Calculations on MgPb4Te4Se (space group C2/m) with r2SCAN yield a unit cell volume of 640.2 Å³, a number of atoms in the cell of 20 and a volume per atom of 32.01 Å³.
With r2SCAN+rVV10, we obtain for HgRb2Te2 (space group No. 72) a conventional cell volume (20 atoms) of 891.0 Å³.
With r2SCAN+D3(BJ), we obtain for Hf2Te3SeCl4 (space group No. 8) a conventional cell volume of 552.8 Å³ and a number of formula units Z of 2.
Calculations on In5LiSe8 (space group No. 216) with r2SCAN+rVV10 yield a unit-cell volume of 1438 Å³ and a number of atoms in the cell of 56.
Calculations on SnGe2Si7 (space group R3m) with PET-OMat-S (machine-learned potential) yield a unit cell volume (hexagonal axes, 30 atoms) of 671.3 Å³.
Calculations on InBi3SeTe5 (space group No. 8) with r2SCAN yield a volume of the unit cell of 689.2 Å³, a number of atoms in the cell of 20 and a volume per atom of 34.46 Å³.
Calculations on CaH2PbO2Br2 (space group No. 8) with MACE-MPA-0 (machine-learned potential) yield a cell volume V of 306.7 Å³, a number of formula units Z of 2 and a volume per atom of 19.17 Å³.
Calculations on WHfCu6Te4Se4 (space group No. 216) with r2SCAN yield a unit-cell volume of 1574 Å³ and a number of atoms in the cell of 64.
With r2SCAN+rVV10, we obtain for FeCaB (space group No. 129) a volume of the conventional unit cell (6 atoms) of 105.4 Å³.
With PBEsol, we obtain for PtMnO3 (space group No. 161) a cell volume V (hexagonal axes, 30 atoms) of 326.1 Å³.
With LAK, we obtain for AlPd2TiSr (space group No. 119) a unit cell volume (10 atoms) of 214.4 Å³.
Calculations on POCl3 (space group No. 62) with r2SCAN+D4 yield a unit cell volume (20 atoms) of 483.6 Å³.
With HISS, we obtain for AgLiPd2Zr2 (space group No. 38) a unit cell volume (Z = 2) of 210.6 Å³.
With r2SCAN+U, we obtain for Re2FeMnO8 (space group No. 2) a cell volume (Z = 2) of 266.9 Å³.
Calculations on Al3CuNi2 (space group No. 164) with PBEsol yield a unit-cell volume of 72.29 Å³ and a number of atoms in the cell of 6.
Calculations on Ga4NP2As (space group No. 156) with MACE-MPA-0 (machine-learned potential) yield a volume of the conventional unit cell (16 atoms) of 308.2 Å³.